Calculated properties

Ta2NbCN2 (Cm) was studied in HSE06, where its conventional cell volume equals 261.1 Å³ and its number of atoms in the cell equals 24. Within r2SCAN+rVV10, AuCeKSe₃ (#63) is found to have a conventional cell volume of 647.0 Å³ and a number of atoms in the cell of 24. Within LAK, TiSi (titanium monosilicide) (#65) is found to have a conventional cell volume of 58.77 Å³, a number of formula units Z of 2 and a volume per atom of 14.69 Å³. ZnIn2S4 (I-4) was studied in PBE+D3, where its conventional cell volume equals 332.9 Å³, its number of formula units Z equals 2 and its volume per atom equals 23.78 Å³. C₂O₆RbSm (#15) was studied in r2SCAN+rVV10, where its conventional cell volume equals 552.0 Å³ and its number of formula units Z equals 4. Within PBEsol, AuO₃Sm (#221) is found to have a conventional cell volume of 66.72 Å³ and a number of atoms in the cell of 5. LiS₇Se (#8) was studied in LDA, where its conventional cell volume (Z = 2) equals 346.6 Å³ and its volume per atom equals 19.26 Å³. GaNbO₅Sb (#14) was studied in r2SCAN+rVV10, where its conventional cell volume (64 atoms) equals 823.0 Å³.